DFT results

Calculations on orthorhombic barium titanium oxide (BaTi$_{4}$O$_{6}$) in Pmm2, #25 with r2SCAN+U yield a V$_{zz}$(Ba) of -3.20 ×10²¹ V/m², a η$_{Q}$(Ba) of 0.23, an abs(C$_{Q}$) for Ba of 18.3 MHz and a highest zero-field quadrupole resonance frequency of the Ba nuclei of 9.21 MHz.
With r2SCAN, we obtain for cubic manganese vanadium sulfide (MnV$_{4}$S$_{8}$) in F-43m, #216 a V$_{zz}$(Mn) of 0.00 ×10²¹ V/m², a V$_{zz}$(V) of -0.56 ×10²¹ V/m², a η$_{Q}$(V) of 0.00, an abs(C$_{Q}$) for V of 0.706 MHz and a highest zero-field quadrupole resonance frequency of the V nuclei of 0.151 MHz.
Calculations on trigonal intermetallic W$_{2}$Zn$_{9}$Ga$_{3}$ in P-3m1, #164 with r2SCAN yield a V$_{zz}$(W) of -0.33 ×10²¹ V/m², a η$_{Q}$(W) of 0.00, a V$_{zz}$(Ga) of -16.5 ×10²¹ V/m², a η$_{Q}$(Ga) of 0.23, an abs(C$_{Q}$) for Ga of 68.3 MHz and a highest zero-field quadrupole resonance frequency of the Ga nuclei of 34.4 MHz.
Calculations on hexagonal BiC$_{2}$SSc$_{4}$ in P-6m2, #187 with r2SCAN yield a V$_{zz}$(S) of 1.99 ×10²¹ V/m², a η$_{Q}$(S) of 0.00, an abs(C$_{Q}$) for S of 3.34 MHz and a highest zero-field quadrupole resonance frequency of the S nuclei of 1.67 MHz.
With r2SCAN, we obtain for tetragonal La$_{2}$OSc$_{2}$Si$_{2}$ in I4/mmm, #139 a V$_{zz}$(La) of 4.81 ×10²¹ V/m², a η$_{Q}$(La) of 0.00, an abs(C$_{Q}$) for La of 24.0 MHz, a highest zero-field quadrupole resonance frequency of the La nuclei of 5.14 MHz, a V$_{zz}$(Sc) of -2.37 ×10²¹ V/m² and a η$_{Q}$(Sc) of 0.09.
Calculations on monoclinic intermetallic Mg$_{2}$Ag$_{8}$Sn in C2/m, #12 with r2SCAN yield a V$_{zz}$(Mg) of 0.26 ×10²¹ V/m², a η$_{Q}$(Mg) of 0.53, an abs(C$_{Q}$) for Mg of 1.27 MHz and a highest zero-field quadrupole resonance frequency of the Mg nuclei of 0.362 MHz.
Calculations on orthorhombic rubidium silver tantalum sulfide (RbAg$_{2}$TaS$_{4}$) in Ama2, #40 with r2SCAN+rVV10 yield a V$_{zz}$(Rb) of -2.49 ×10²¹ V/m², a η$_{Q}$(Rb) of 0.45, an abs(C$_{Q}$) for Rb of 8.03 MHz, a highest zero-field quadrupole resonance frequency of the Rb nuclei of 4.15 MHz, a V$_{zz}$(Ta) of -4.13 ×10²¹ V/m² and a η$_{Q}$(Ta) of 0.29.
Calculations on monoclinic C$_{3}$H$_{3}$O$_{3}$N$_{2}$Br in P2$_{1}$/m, #11 with r2SCAN+rVV10 yield a V$_{zz}$(Br) of 90.5 ×10²¹ V/m², a η$_{Q}$(Br) of 0.05, an abs(C$_{Q}$) for Br of 675 MHz and a highest zero-field quadrupole resonance frequency of the Br nuclei of 338 MHz.
Calculations on tetragonal cesium copper titanium selenide (Cs$_{2}$Cu$_{2}$TiSe$_{4}$) in P4$_{2}$/mcm, #132 with r2SCAN+rVV10 yield a V$_{zz}$(Se) of 10.2 ×10²¹ V/m² and a η$_{Q}$(Se) of 0.59.
Calculations on cubic intermetallic ScFe$_{4}$Sn in F-43m, #216 with r2SCAN yield a V$_{zz}$(Sc) of 0.00 ×10²¹ V/m², a V$_{zz}$(Fe) of -9.20 ×10²¹ V/m², a η$_{Q}$(Fe) of 0.00 and a V$_{zz}$(Sn) of 0.00 ×10²¹ V/m².
Calculations on tetragonal scandium titanium zinc carbide (ScTi$_{2}$ZnC) in P4/mmm, #123 with r2SCAN yield a V$_{zz}$(Sc) of -8.51 ×10²¹ V/m², a η$_{Q}$(Sc) of 0.00, an abs(C$_{Q}$) for Sc of 45.3 MHz, a highest zero-field quadrupole resonance frequency of the Sc nuclei of 9.70 MHz, a V$_{zz}$(Ti) of -13.6 ×10²¹ V/m² and a η$_{Q}$(Ti) of 0.14.
With r2SCAN, we obtain for tetragonal intermetallic TiNb$_{5}$Pt$_{2}$ in P-4m2, #115 a V$_{zz}$(Ti) of 0.36 ×10²¹ V/m², a η$_{Q}$(Ti) of 0.00, an abs(C$_{Q}$) for Ti of 2.13 MHz and a highest zero-field quadrupole resonance frequency of the Ti nuclei of 0.456 MHz.